Computed values

| Formula | Symmetry | System | experiment | Method | Remark | Result |
|---|---|---|---|---|---|---|
| Cu₂Eu | Imma | - | - | r2SCAN | - | magnitude of the Cu quadrupole coupling constant 14.7 MHz; highest nuclear quadrupole resonance frequency of copper 7.50 MHz |
| TlNaRb₂Br₄ | P2/m | - | - | r2SCAN+rVV10 | - | Br 4p-band center vs. VBM (occupied states) -1.49 eV |
| Fe₂SiO₄ | R3̄ | - | Fe2SiO4 (olivine, Pnma): density 4.39 g/cm³ (298 K) | r2SCAN+U | - | ΔE_hull 16 meV/atom; density ρ 4.82 g cm⁻³ |
| In₄MgCa₅ | P4/mmm | - | - | r2SCAN | - | hyperbolic window width 0.00 eV; mean imaginary dielectric constant ε₂ due to interband transitions at wavelengths of 800 to 2500 nm 22 |
| CuZn2WO6 | P1 | - | - | HSE06 | - | maximum absolute site-projected moment within Cu spheres 0.75 μ_B |
| Ga₈Ni₄Ca | C2/m | germanium at the gallium position (GeGa) (site 3 of 4), 1 in 16 | - | r2SCAN | - | substitution energy E_sub 0.60 eV |
| In9SnTe6 | I4/m | - | - | r2SCAN+rVV10 | - | electronic density of states N(E_F) with SO coupling 0.29 per eV per atom |
| K2PuO4 | I4/mmm | - | - | r2SCAN | - | ΔE_hull 0.0 meV/atom; energy of cohesion 4.80 eV/atom; density ρ 5.30 g cm⁻³; formation energy with SOC -2.534 eV/atom |
| Pr3Pd4Ge4 | Immm | (114) surface | - | r2SCAN | - | work function Φ 3.78 eV |
| InSbSe | Cm | - | - | r2SCAN+rVV10 | - | mean Bader effective charge Q_B of In 0.84 e; mean Bader effective charge Q_B of Sb -0.05 e; mean Bader effective charge Q_B of Se -0.79 e |
| Hg2SeS | I-42d | temperature: 300, bands: hse06, doping: 20 | - | Boltzmann transport in two models of scattering (r2SCAN's bands fitted to HSE06's, with spin-orbit coupling) | - | two-signed thermopower at room temperature -47 uV/K |
| IrCo₂V₃ | C2/m | - | - | vdW-DF3-opt2 | - | DOS within ~0.4 eV of E_F 1.159 states/eV per atom |
| Ga₂Mg₄Ca | P4₂/mnm | - | - | r2SCAN | - | r2SCAN pairing gap variation over the Fermi surface, with spin-orbit correction if any 67 %; clean-limit London penetration depth (r2SCAN, with any spin-orbit correction) 70 nm; ξ_0 (clean limit, r2SCAN + any SOC correction) 307 nm; λ × mean-squared phonon energy from r2SCAN (SOC correction included, if any) 155 meV²; logarithmic moment ω_log of the Eliashberg spectral function at the r2SCAN level, after any spin-orbit correction 11.8 meV |
| AlCuPdZr | P6₃mc | - | - | r2SCAN | - | CIELAB lightness L* 74; CIELAB a* -2; CIE 1976 b* coordinate -4; CIE 1976 a,b chroma 5 |
| Rh₃Ru | Pmmm | - | - | HSE06 | - | DOS within ~0.2 eV of E_F 0.873 states/eV per atom; Fermi-surface average of v_F 5.505 10⁵ m/s |
| In₂Ag₇Ba₃ | R3̄m | - | - | PBEsol | - | bulk modulus 51 GPa |
| Cr₂SrAs₂ (101) | I4/mmm | outermost layer a half-occupied layer of Sr, subsurface Cr | - | r2SCAN | - | Cr magnetic moment (topmost sites, within atomic spheres) 3.29 μ_B |
| non-crystalline Sn₁₅Ge₁₂Se₇₃ | - | - | - | r2SCAN+rVV10 | a learned potential made the glass; its conductivities tend to be high | amorphous limit of thermal conductivity (Cahill–Pohl) at room temperature 0.26 W/m·K; high-temperature amorphous limit of thermal conductivity (Cahill–Pohl) 0.26 W/m·K; longitudinal sound velocity v_l 2.21 km s⁻¹; transverse sound velocity 1.20 km s⁻¹ |
| CdCu₂BS₃Br (010) | Pmn2₁ | - | - | r2SCAN | - | surface ionization potential (IP) 5.28 eV |
| CaSnI | R-3m | - | - | r2SCAN+rVV10 | - | ΔE_hull 41 meV/atom; energy of cohesion 3.54 eV/atom; density ρ 4.51 g cm⁻³; formation energy with SOC -1.158 eV/atom |
| AlMnFe₂ | I4mm | - | - | r2SCAN | - | volume dependence of the magnetic moment, ∂ln m/∂ln V 1.03; incompressibility K 114 GPa |
| ordered ZnSe₀.₅Te₀.₅ | P3m1 | - | ZnSe0.5Te0.5 (alloy, F-43m): band gap 2.3 eV | RS-DDH | - | computed direct band gap 1.459 eV |
| Sc₅Sb₄Te | Immm | - | - | r2SCAN | - | elongation of the Wulff shape 1; degree of flatness of the equilibrium particle shape 1.007; area-weighted mean surface energy from the Wulff construction 0.54 J m-2; E_f of a 5 nm nanoparticle -1.056 eV/atom; sphericity of the Wulff shape 0.81 |
| PuCs₂BrCl₅ | Cm | - | - | PBEsol | doubtful | electron band mass 3.06 m_0 |
| KOH | P21/c | - | KOH (P21/m): refractive index 1.486 (at 589 nm, least principal value) | HSE06 | - | high-frequency dielectric constant 2.30; optical index n 1.52; n_max − n_min 0.015; sub-bandgap reflectance 0.042; high-frequency polarizability α_∞ 2.93 Å³ per formula unit |
| AlInHf₄C₂ | P6̄m2 | - | - | r2SCAN | - | unscreened free-carrier plasma energy ħω_p 4.19 eV; lowest principal unscreened plasma frequency 2.04 eV; first (lowest) plasmon energy 15.88 eV; α_s (opaque sample) 49 %; luminous transmittance of a 10 nm thick film 28 %; hyperbolic window width 0.00 eV |
| Ca₃Ba₃As₄P₂ | P6̄2m | at 300 K | - | r2SCAN+rVV10 | - | lattice contribution to the thermal conductivity 1.5 W/m·K; isotopically pure κ_ph 1.5 W/m·K; lattice thermal conductivity at a crystallite size of 100 nm 1.0 W/m·K; phonon thermal diffusivity 1.2 mm²/s; volumetric heat capacity at constant volume 1.31 MJ/(m³ K); anharmonic phonon linewidth as a percentage of phonon frequency (weighted by heat capacity) 3.6 |
| CaLaRu6B4 | Pmmm | - | - | r2SCAN | - | main component V_zz of the EFG tensor at Ca 4.67 ×10²¹ V/m²; electric field gradient asymmetry η at the calcium nucleus 0.08; magnitude of the Ca quadrupole coupling constant 4.61 MHz; highest nuclear quadrupole resonance frequency of calcium 0.987 MHz; main component V_zz of the EFG tensor at La 38.2 ×10²¹ V/m²; electric field gradient asymmetry η at the lanthanum nucleus 0.03 |
| CoSr₂PO₆ | Fm3̄m | - | - | PBEsol+SOC | - | magnetic moment 0.40 μB/atom |
| Na₂Be₄B₄O₁₁ | P1 | on the r2SCAN structure | - | r2SCANh | - | computed E_gap 6.55 eV |
| Si₂Se | Cmcm | n-type carriers | - | r2SCAN + spin-orbit coupling | The undoped crystal's own electrons and holes change the coefficient by 10 μV/K or more up to 10¹⁹ per cm³ at 300 K, up to 10¹⁹ at 600 K and up to 10²⁰ at 900 K, and the second set's often at heavier doping and lower temperature too. Those values hang on the gap, and on giving electrons and holes the same relaxation time. r2SCAN usually makes a gap too narrow. HSE06 gives these bands a gap of 0.50 eV | S at carrier concentration 1e+18 cm⁻³ and T = 900 K -24 uV/K; S at carrier concentration 1e+19 cm⁻³ and T = 900 K -44 uV/K; S at carrier concentration 1e+20 cm⁻³ and T = 900 K -129 uV/K; S at carrier concentration 1e+21 cm⁻³ and T = 900 K -79 uV/K |
| CeS2I2 | P-1 | - | - | r2SCAN+rVV10 | - | average Bader volume of Ce 19.0 Å³; average Bader volume of S 28.2 Å³; average Bader volume of I 46.9 Å³ |